Task: estimate the r²SCAN result for VWB3 in Cmcm, #63.
Answer: unit cell volume 176.8 Å³ and number of formula units Z 4

Task: estimate the HSE result for CdMn2O4 in Imma.
Answer: unit cell volume 332.4 Å³, number of formula units Z 4 and volume per atom 11.87 Å³

Task: estimate the GGA-PBEsol result for Sr2LaIr6Si6 in Fmmm, #69 (remark: doubtful: it relaxed to a cell whose proportions differ from the given one's by over 8%).
Answer: unit cell volume (Z = 4) 1040 Å³ and volume per atom 17.33 Å³

Q: What does EAM (force field) give for TaPt8 in I4/mmm?
A: The unit cell volume is 276.5 Å³ and the number of atoms in the cell is 18.